With r2SCAN+rVV10, we obtain for AgClS2 (C2/m) a CB effective mass m_n* within the layers of 0.34 mₑ, an electron density-of-states effective mass of 0.79 mₑ, a 300 K effective density of conduction-band states N_C of 1.8e+19 cm⁻³, an energy separation between the two lowest conduction bands of 0.72 eV, a hole eff. mass of 0.40 mₑ and an effective mass of holes within the layers of 0.55 mₑ. Calculations on ScAlCl6 (C2) with r2SCAN+rVV10 yield a CB effective mass m_n* within the layers of 4.5 mₑ, an electron density-of-states effective mass of 11 mₑ, a 300 K effective density of conduction-band states N_C of 8.8e+20 cm⁻³, an energy separation between the two lowest conduction bands of 0.11 eV, a hole eff. mass of 2.4 mₑ and an effective mass of holes within the layers of 3.9 mₑ.